Simulation summary

Fm-3m Pt(100) on P-3m1 Co2AlSi2(0001) was studied in r²SCAN+rVV10, where its W_sep equals 4.71 J/m2, its smallest cross-interface atomic separation equals 2.24 Å and its contact potential difference (CPD) equals 0.692 eV.
Within r2SCAN, Bi₂VSbO₈ (space group I4̄, tetragonal) is found to have a formation energy per atom of -1.7 eV/atom.
sodium hexachlorozirconate (space group R3̄, rhombohedral) was studied in r²SCAN+D3(BJ), where its mean atomic volume equals 26 A^3/atom.
Within r2SCAN, VCoNiSi₃ (space group R3m, rhombohedral) (+0.75% uniaxial deformation along [11̄00]) is found to have a mean atomic volume of 13 A^3/atom.
Within r²SCAN shifted to the HSE06 gap, NaPtO(SO₄) (space group C2/c, monoclinic) is found to have a refractive index for 589 nm light polarised parallel to the c-axis of 0.48, a refractive index at 589 nm normal to the bc plane of 1.70 and a refractive index n along [010] at λ = 589 nm of 1.91.
K₄HgBi₂ (space group R3̄m, rhombohedral) was studied in r²SCAN shifted to the HSE06 gap with spin–orbit coupling, where its refractive index n (λ → ∞) equals 2.64, its electronic dielectric constant equals 6.97, its 589 nm refractive index equals 3.13, its Δn (long-wavelength limit) equals 0.913, its birefringence (λ = 589 nm) equals 1.718 and its energy at which direct absorption first reaches 1 per micrometre equals 1.11 eV.
Ti₅Ir₆Al (space group Immm, orthorhombic) was studied in r2SCAN, where its calculated SOC-corrected band gap equals 0.00 eV.
P63/mmc Tm(0001) on P-3m1 Li2CeN2(0001) was studied in r²SCAN+rVV10 (remark: this method failed a lab check: work of separation), where its W_sep equals 1.72 J/m2.
Within r2SCAN, calcium dialuminate (space group Pmn2₁, orthorhombic) is found to have a maximum polar-mode LO frequency ω_LO of 979 cm^-1.
Within r2SCAN, the (12-1) surface of Sc12Al11SbN24 (space group Pm) is found to have a surface energy per unit area of 1.6 J/m2.
A H–Ga defect pair (Hᵢ–Ga_Si) in α-quartz silica was studied in r2SCAN, where its E_b (isolated defects minus complex) for Ga_Si[0] + Hᵢ[+1] → (Ga_Si-Hᵢ)[+1] equals 0.88 eV, its E_b (isolated defects minus complex) for Ga_Si[-1] + Hᵢ[+1] → (Ga_Si-Hᵢ)[0] equals 1.87 eV and its E_b (isolated defects minus complex) for Ga_Si[-1] + Hᵢ[-1] → (Ga_Si-Hᵢ)[-2] equals -0.91 eV.
Within r2SCAN, the (010) surface of Zr₃Rh₇Si₄ (space group C2/m, monoclinic) (Zr₃Rh₇Si₄-terminated, with Zr₃Rh₇Si₄ beneath) is found to have a mean of the two principal surface stresses (tension positive) of 1.8 N/m.
dicobalt boride (space group Fddd, orthorhombic) was studied in PBEsol, where its magnetic moment equals 0.6 Bohr magnetons per atom. Measurements on Co2B (I4/mcm) find a saturation moment per atom of 0.507 μB (printed per 3d atom).
Within CHGNet 0.3.0 (machine-learned potential), VAlO3 (space group R-3) is found to have a frequency of the lowest Γ-point optical mode (negative values denote imaginary frequencies) of 174.5 cm^-1.
Within r2SCAN, the (001) surface of La₃Ta₂N₅S₂ (space group I4/mmm, tetragonal) (S-terminated, with La beneath, from the bulk band edges) is found to have a surface electron affinity (EA) of 4.7 eV.
Within r2SCAN, chalcopyrite TlCuS₂ is found to have a phonon contribution to the Helmholtz free energy (T = 50 K) of 30 meV atom⁻¹, a phonon contribution to the Helmholtz free energy (T = 100 K) of 25 meV atom⁻¹, a phonon contribution to the Helmholtz free energy (T = 200 K) of 2 meV atom⁻¹, a phonon contribution to the Helmholtz free energy (T = 298 K) of -30 meV atom⁻¹, a phonon contribution to the Helmholtz free energy (T = 600 K) of -174 meV atom⁻¹ and a phonon contribution to the Helmholtz free energy (T = 1000 K) of -423 meV atom⁻¹.
ordered SrBr₁.₆Cl₀.₄ (space group P4/n, tetragonal) was studied in r²SCAN+rVV10, where its bulk modulus divided by modulus of rigidity equals 1.96, its v_l equals 3.54 km/s, its transverse sound velocity equals 1.95 km/s, its average acoustic velocity equals 2.18 km/s, its Debye temperature θ_D equals 208 K and its κ_min equals 0.43 W/(m·K).
A Si dopant on a Sb site in BaBiSbO₆ (space group P3̄1c, trigonal) (reservoirs: phases into which the host would decompose) was studied in r²SCAN with HSE06 band edges (remark: further charges may be stable), where its formation energy E_f of the defect with charge 0 for a Fermi level at the top of the valence band equals 2.30 eV and its formation energy E_f of the defect with charge -1 for a Fermi level at the top of the valence band equals 4.23 eV.
YSc₂InN₄ (space group Pmmm, orthorhombic) was studied in PBEsol, where its frequency of the lowest Γ-point optical mode (negative values denote imaginary frequencies) equals 88.28 cm^-1.
Within r²SCAN with HSE06 band edges, a Cu vacancy in KCu₄AsS₄ (space group P2₁, monoclinic) (on the 2a site, fractional coordinates 0.13, 0.49, 0.39) is found to have an acceptor ionization energy (0/-1) of 0.13 eV and an acceptor level (0/-1) below E_c of 2.12 eV.
NbRu6Al5 (space group Immm) was studied in MACE-MPA-0 (machine-learned potential), where its shear modulus (VRH average) equals 120.7 GPa, its polycrystalline Young's modulus (Hill) equals 305.1 GPa, its Hill-averaged Poisson ratio equals 0.264, its polycrystalline longitudinal elastic wave velocity v_l equals 6.791 km/s, its polycrystalline transverse sound velocity equals 3.845 km/s and its θ_D from elastic constants equals 526.4 K.
Within r2SCAN, SrTiIrO6 (space group P312) is found to have an energy above hull (E_hull) of 39 meV atom⁻¹, a cohesive energy of 5.60 eV/atom, a density of 5.68 g/cm³ and a spin-orbit-corrected formation energy per atom of -2.208 eV/atom.
Ni₂InAuSn₂ (space group P4̄m2, tetragonal) (at the lattice parameters of Cu₂InAuSn₂) was studied in BEEF-vdW, where its density of states N(E) averaged over approximately E_F ± 0.2 eV equals 0.613 states/eV per atom.
Within HSE06, Pt4Ag3Sn (space group I4/mmm) (-1.2% biaxial strain in the (110) plane) (remark: doubtful: the k-mesh, or the interpolation on it, may be too coarse) is found to have a density of states N(E) averaged over approximately E_F ± 0.2 eV of 0.299 states/eV per atom.